formula; symmetry; theory; remark; result
FeSbO3; Pnma; r2SCAN+U; -; total spin moment 0.00 μB/formula unit
Co6PdNi; P3m1, trigonal; r²SCAN; another spin order may be lower; net magnetic moment 11.96 μB/formula unit
Mg15CdTa8N24; P1, triclinic; r2SCANh; -; magnetic moment per formula unit 0.00 μB
Ta7Ga2; I4/mmm; r²SCAN; -; magnetic moment 0.00 μB per formula unit
Li2LuGa; Fm-3m; r²SCAN; -; magnetic moment per formula unit 0.00 μB
MnCu5Sb; P4/mmm, tetragonal; GGA-PBEsol; another spin order may be lower; magnetic moment 3.97 μB per formula unit
Cs2NpBr2Cl4; I4/mmm, tetragonal; r2SCAN+U; -; net magnetic moment 0.00 μB per formula unit
LaNi2P2; P4/nmm, tetragonal; r²SCAN; -; total spin moment 0.00 μB/formula unit
Pd3Ni13; P-6m2, hexagonal; HSE; another spin order may be lower; total spin moment per formula unit 12.83 μB
Ce7TcBr12; R-3, rhombohedral; r2SCAN+U; -; total magnetic moment 0.00 μB per formula unit
tetragonal double perovskite Cs2AgAuCl6; -; r2SCAN+rVV10; -; total spin moment 0.00 μB/formula unit
Y2PtIn8; P4/mmm, tetragonal; r²SCAN; -; magnetic moment 0.00 μB/formula unit